We ran r²SCAN+SOC on tau-Nb2Co21B6 and found that its spin-only magnetisation is 1.02 T.
We ran r²SCAN+SOC on tetragonal Mg4NiPt5 (space group P4/mmm, No. 123) and found that its spin-only magnetisation is 0.11 T.
When tetragonal Co3Ni2 (space group P4/mmm, No. 123) is calculated with r²SCAN+SOC, the spin-only magnetisation is 1.53 T. As measured, Ni0.4Co0.6 (alloy, fcc, Fm-3m) has a saturation magnetisation of 1.4 T.
We ran r²SCAN+SOC on tetragonal MnNi2 (space group I41/amd, No. 141) and found that its spin-only magnetisation is 1.66 T.
When orthorhombic CoRh6Pt5 (space group Immm, No. 71) is calculated with r²SCAN+SOC, the spin-only magnetisation is 0.42 T.
We ran r²SCAN+SOC on cubic Pb2GdAl3O8 (space group Pn-3m, No. 224) and found that its spin-only magnetisation is 0.38 T.
We ran r²SCAN+SOC on TiMnAs (space group Pnma) and found that its spin-only magnetisation is 0.55 T.
We ran r²SCAN+SOC on tetragonal Ni12RhGa3 (space group P4/mmm, No. 123) and found that its spin-only magnetisation is 0.41 T.
We ran r²SCAN+SOC on Co3Pd5 (space group P4/mmm) and found that its spin-only magnetisation is 0.84 T.
We ran r²SCAN+SOC on tetragonal TiMnGa2 (space group P4/mmm, No. 123) and found that its spin-only magnetisation is 0.63 T.
When orthorhombic Ni4Pd5 (space group Immm, No. 71) is calculated with r²SCAN+SOC, the spin-only magnetisation is 0.53 T.
When tetragonal HfFePt2 (space group I4/mmm, No. 139) is calculated with r²SCAN+SOC, the spin-only magnetisation is 0.53 T.